1. trigonal Ga2AlN3 in P-3m1: rSCAN volume 9 Å³/atom
2. tetragonal Al3P2Sb in I-4m2: PW91+SOC calculated band gap 0.9 eV
3. Cd3ZnTe2Se2 in Amm2, -3.6% uniaxial strain along [001], other dimensions held: HSE06@PBE calculated smallest direct gap 1.311 eV
4. tetragonal NaAgHgO2 in I4mm, under 5 GPa: DFT-PBEsol lattice constant a 3.290 Å, lattice constant c 13.21 Å, density 8.438 g/cm³, mean distance to the nearest neighbour 2.126 Å, change in volume -6.339 %
5. orthorhombic NaNH2 in Pmmn: DFT-HSE06 calculated band gap 3.3 eV
6. AuTaO4 in P2/c: SevenNet-0 (machine-learned potential) lowest optical phonon at the zone centre (negative if imaginary) 35.79 cm⁻¹
7. zinc-blende GaP: GW (G0W0 from LDA) calculated band gap 2.2 eV [expt.: band gap 2.25 eV (p-type)]
8. LaSbTe in P4/nmm: r2SCAN+rVV10 volume 31 Å³/atom
9. tetragonal HfZrAs in I4/mmm: DFT-r2SCAN density 9.80 g/cm³, energy above competing phases 62 meV/atom, cohesive energy 5.90 eV/atom, states at Fermi level 0.50 per eV per atom
10. ZB InP, under 6 GPa: DFT-PBEsol hole mass (harmonic mean over directions) 0.160 m_e [expt.: InP (F-43m) at ambient pressure: hole mass 0.4 m_e (averaged)]
11. CsPd3Hg5 in P6/mmm: DFT-r2SCAN volume 24 Å³/atom
12. hexagonal TiCu in P-6m2, -2.4% biaxial strain in (0001), no Poisson relaxation: DFT-PBEsol (remark: doubtful) energy relative to the unstrained cell 15.94 meV/atom
13. monoclinic RuOF3 in C2: DFT-r2SCAN largest altermagnetic splitting 0.26 eV, mean altermagnetic splitting 0.061 eV, lead of the best altermagnetic order over the best other 9.1 meV per magnetic atom
14. CaMgSn in Pnma: DFT-r2SCAN density 3.77 g/cm³, states at Fermi level 0.04 per eV per atom
15. orthorhombic YPaPt2 in Pmn2_1: DFT-r2SCAN density 13.22 g/cm³, energy above competing phases 45 meV/atom, cohesive energy 6.63 eV/atom, states at Fermi level 1.12 per eV per atom
16. rhombohedral BaSnSbH in R3m: DFT-HSE06 calculated band gap 0.8 eV